DFT results

Crystal	Symmetry	Theory	Result
CdZn3SeTe3	Amm2, #38	Stillinger-Weber (force field)	unit-cell volume 450.4 Å³; number of formula units Z 2
LaNi2Th2N5 (lanthanum nickel thorium nitride)	Immm, #71	PBEsol	unit-cell volume 269.0 Å³; number of formula units Z 2
ScPt6Ag	P4/mmm	SCAN+rVV10	unit-cell volume 121.1 Å³; number of atoms in the cell 8
BaAuSi3 (barium gold silicide)	I4mm, #107	HISS+SOC	unit-cell volume 201.4 Å³; number of atoms in the cell 10
ErAgTe2 (erbium silver telluride)	P-421m, #113	HSE06+D3	unit-cell volume (Z = 2) 217.5 Å³
BaPd2SnSb (barium palladium tin antimonide)	P4/nmm, #129	r2SCAN	unit-cell volume 247.3 Å³; number of formula units Z 2
CaMnAgGe2 (calcium manganese silver germanide)	F222, #22	PBEsol	unit-cell volume (Z = 4) 377.6 Å³; volume per atom 18.88 Å³
Hf2TaNbTe8	C2/m	r2SCAN+D3(BJ)	unit-cell volume 682.3 Å³; number of formula units Z 2; volume per atom 28.43 Å³
LiCu2AgZrSe4	P-42m, #111	r2SCAN	unit-cell volume (Z = 1) 208.0 Å³; volume per atom 23.11 Å³
Cd3Hg2S5	Imm2	Stillinger-Weber (force field)	unit-cell volume 499.1 Å³; number of formula units Z 2
In2Ge2Te7	Fd-3m	SevenNet-0 (machine-learned potential)	unit-cell volume 2798 Å³; number of formula units Z 8
SrSc2TiO6 (strontium scandium titanium oxide)	P-3m1, #164	PBEsol	unit-cell volume 127.9 Å³; number of atoms in the cell 10
Ti6MnFe14Si7 (titanium manganese iron silicide)	R-3, #148	r2SCAN	unit-cell volume (hexagonal axes) 941.6 Å³; number of atoms in the cell 84
Sc2AsS	R-3m	r2SCAN	unit-cell volume (hexagonal axes) 229.9 Å³; number of atoms in the cell 12; volume per atom 19.16 Å³
CsVBr6 (cesium vanadium bromide)	F-43m, #216	r2SCAN	unit-cell volume (Z = 4) 1200 Å³
La2Cu2In	P4/mbm	r2SCAN	unit-cell volume (10 atoms) 242.8 Å³
Cs3La3Sb4 (cesium lanthanum antimonide)	I-43d, #220	r2SCAN+rVV10	unit-cell volume (Z = 4) 1673 Å³
WC-type MoN	P-6m2	PBE	unit-cell volume 20.39 Å³; number of formula units Z 1; volume per atom 10.20 Å³
MgLuNS	P4/mmm, #123	PBEsol	unit-cell volume 61.15 Å³; number of atoms in the cell 4
Hf3ZrCN	Amm2, #38	PBEsol	unit-cell volume (Z = 2) 187.8 Å³; volume per atom 15.65 Å³
CuCrTe2 (copper chromium telluride)	R-3m, #166	r2SCAN	unit-cell volume (hexagonal axes, 12 atoms) 330.1 Å³
TcMn2C	Pnma	r2SCAN	unit-cell volume 178.6 Å³; number of atoms in the cell 16
Mg-Rh-Ag compound Mg3RhAg2	P4/mmm, #123	optPBE-vdW	unit-cell volume 104.4 Å³; number of atoms in the cell 6
Pd-Pb compound PdPb	Cmcm, #63	AM05	unit-cell volume 175.8 Å³; number of formula units Z 4
LaBiAl2O6 (lanthanum bismuth aluminum oxide)	R3, #146	r2SCAN+D3(BJ)-ATM	unit-cell volume (hexagonal axes, Z = 3) 326.1 Å³
NiWSe4 (nickel tungsten selenide)	P2/c, #13	r2SCAN	unit-cell volume (Z = 2) 230.8 Å³
Hf6AlInP2 (hafnium aluminum indium phosphide)	Amm2, #38	PBEsol	unit-cell volume 395.2 Å³; number of formula units Z 2
Nb4Al2CN	P-3m1, #164	PET-MAD-S 1.6 (machine-learned potential)	unit-cell volume 114.3 Å³; number of atoms in the cell 8
monoclinic double perovskite strontium gadolinium tantalate	-	r2SCAN	unit-cell volume 286.8 Å³; number of atoms in the cell 20; volume per atom 14.34 Å³
GdBi23Se30S6	Cm, #8	r2SCAN+rVV10	unit-cell volume 3571 Å³; number of atoms in the cell 120; volume per atom 29.76 Å³
hexagonal La2O2S	P-3m1	r2SCAN	unit-cell volume 99.20 Å³; number of atoms in the cell 5
CaMn6O10 (calcium manganese oxide)	C2, #5	PBE+U	unit-cell volume (34 atoms) 428.7 Å³